TiVRhIn (space group F-43m) by r2SCAN -> hull distance 0.0 meV/atom, cohesive energy per atom 4.82 eV/atom, crystal density 8.20 g/cm³
monoclinic Na$_2$LiCeF$_8$ (space group P2/m) by r2SCAN -> hull distance 56 meV/atom, cohesive energy per atom 4.40 eV/atom, crystal density 3.68 g/cm³
tetragonal Ca$_2$BeN$_2$ (space group I4/mmm) by r2SCAN -> hull distance 0.0 meV/atom, cohesive energy per atom 4.65 eV/atom, crystal density 2.69 g/cm³
CeZrV2O6 (space group R3) by r2SCAN+U -> hull distance 66 meV/atom, crystal density 5.83 g/cm³
Ba4CaPo5 (space group R-3m) by r2SCAN+rVV10 -> hull distance 15 meV/atom, cohesive energy per atom 4.14 eV/atom, crystal density 6.27 g/cm³, E$_{form}$ (SOC) -1.702 eV/atom
β-Cu$_2$As$_2$O$_7$ by r2SCAN+U -> hull distance 55 meV/atom, crystal density 5.02 g/cm³ [measured: Cu2As2O7 (monoclinic): density 4.67 g/cm³]
hexagonal LuCuO$_2$ (space group P6$_3$/mmc) by r2SCAN -> hull distance 31 meV/atom, cohesive energy per atom 6.05 eV/atom, crystal density 7.76 g/cm³
rhombohedral ZnSnSbAs (space group R3m) by r2SCAN+rVV10 -> hull distance 40 meV/atom, cohesive energy per atom 2.88 eV/atom, crystal density 5.67 g/cm³, E$_{form}$ (SOC) -0.125 eV/atom
2H-LiNbS$_2$ (space group P6$_3$/mmc) by r2SCAN -> hull distance 0.0 meV/atom, cohesive energy per atom 4.98 eV/atom, crystal density 4.29 g/cm³
trigonal ZnTaNbO$_6$ (space group P-31c) by r2SCAN -> hull distance 102 meV/atom, cohesive energy per atom 6.28 eV/atom, crystal density 6.95 g/cm³, E$_{form}$ (SOC) -2.619 eV/atom
monoclinic Sr$_2$ErBiO$_6$ (space group P2$_1$/c) by r2SCAN (remark: 4f levels left out) -> hull distance 0.0 meV/atom, crystal density 7.34 g/cm³, E$_{form}$ (SOC) -2.659 eV/atom
Ta3V(PO4)6 (space group P1) by r2SCAN+U -> hull distance 0.0 meV/atom, crystal density 4.03 g/cm³, E$_{form}$ (SOC) -2.771 eV/atom
NaInCr2O8·2H2O (space group C2/m) by r2SCAN -> hull distance 0.0 meV/atom, cohesive energy per atom 4.29 eV/atom, crystal density 3.30 g/cm³
triclinic CH$_3$NH$_3$C$_4$H$_5$O$_6$ (space group P1) by r2SCAN+rVV10 -> hull distance 142 meV/atom, cohesive energy per atom 4.44 eV/atom, crystal density 1.59 g/cm³
CuPt-ordered InGaP2 (space group R3m) by r2SCAN -> hull distance 42 meV/atom, cohesive energy per atom 3.41 eV/atom, crystal density 4.45 g/cm³
tetragonal FrRb$_2$TaTe$_4$ (space group I-42m) by r2SCAN+rVV10 -> hull distance 28 meV/atom, crystal density 5.10 g/cm³, E$_{form}$ (SOC) -0.930 eV/atom
rhombohedral MgSnF$_6$ (space group R-3) by r2SCAN -> hull distance 0.0 meV/atom, cohesive energy per atom 4.45 eV/atom, crystal density 3.99 g/cm³, E$_{form}$ (SOC) -3.168 eV/atom
tetragonal Na$_4$CP$_2$O$_7$·2H$_2$O (space group P-4) by r2SCAN+rVV10 -> hull distance 146 meV/atom, cohesive energy per atom 4.50 eV/atom, crystal density 2.34 g/cm³
tetragonal Cu$_2$BeBr$_4$ (space group I-42m) by r2SCAN -> hull distance 28 meV/atom, cohesive energy per atom 3.10 eV/atom, crystal density 4.54 g/cm³
Tl2CeS2Br2 (space group I4/mmm) by r2SCAN+rVV10 -> hull distance 122 meV/atom, cohesive energy per atom 3.91 eV/atom, crystal density 5.57 g/cm³, E$_{form}$ (SOC) -1.263 eV/atom
BaAgNbSe4 (space group P21/m) by r2SCAN+rVV10 -> hull distance 70 meV/atom, cohesive energy per atom 4.38 eV/atom, crystal density 5.42 g/cm³
monoclinic TlNbOI$_4$ (space group C2) by r2SCAN+rVV10 -> hull distance 0.0 meV/atom, cohesive energy per atom 3.62 eV/atom, crystal density 6.03 g/cm³, E$_{form}$ (SOC) -1.048 eV/atom
KTlCdF4 (space group I4mm) by r2SCAN -> hull distance 30 meV/atom, cohesive energy per atom 3.52 eV/atom, crystal density 5.57 g/cm³, E$_{form}$ (SOC) -2.413 eV/atom
LiSrUBr6 (space group P-31c) by r2SCAN+U -> hull distance 35 meV/atom, crystal density 4.45 g/cm³